compound	space group	case	method	remark	result	measured
orthorhombic Si2N2O(010)/tetragonal Ba2SnO4(001) stack	-	-	r²SCAN+rVV10 with HSE06 band edges	-	ΔE_v (film relative to the substrate) 0.67 eV; ΔE_c (film relative to the substrate) 2.90 eV	-
KLaO2	R-3m	-	r2SCAN	-	band gap E_g neglecting spin-orbit coupling (r2SCAN) 4.24 eV	-
Ba8Sn4S15	Pca21	-	PBE0	-	calculated energy band gap 3.66 eV	band gap 2.31 eV (orthorhombic)
Hf2ZnN	R-3m	(0001) plane strained biaxially by -1.2%	r²SCAN+D3(BJ)-ATM	doubtful	average electron speed at the Fermi level 4.952 10⁵ m/s	-
Mn4B2S6O25(10-11) surface	P-3	terminated by O (out of MnO3), with half a layer of O, S, MnO2 (out of MnO3) and O beneath, from the bulk band edges	HSE06	-	surface EA 2.23 eV	-
AuTi2As3	P-4m2	-	OFR2	-	V/N 17.1 Å³ per atom	-
MgZnSSe	R3m	-	r²SCAN+D3(BJ)	-	mean electronic dielectric constant ε_∞ 4.918; direction-averaged n(0) 2.218; extraordinary minus ordinary refractive index -0.043	-
LaTi2Ni2	I4/mmm	-	r2SCAN	-	V/N 18.2 Å³ per atom	-
MgMnPtO6	P-31c	-	r2SCAN	-	modulus of rigidity (G) 106 GPa; Young's modulus E 271 GPa; Poisson ratio 0.28; ρ 7.00 g/cm³; bulk modulus 201 GPa; universal anisotropy index (5G_V/G_R + K_V/K_R − 6) 0.45	-
SrLaPtAu	Amm2	-	r2SCAN	-	shortest Pt–Au distance 3.00 Å; shortest La–Pt distance 3.09 Å; shortest Sr–Au distance 3.13 Å	-
Co3Rh2Se8	C2/m	-	r2SCAN	-	maximum local spin magnetic moment μ_spin within a sphere 2.01 μB	-
ordered HgS0.25Te0.75	Pmm2	-	Stillinger-Weber (force field)	-	lowest zone-center optical phonon frequency (negative if imaginary) 40.18 cm-1	-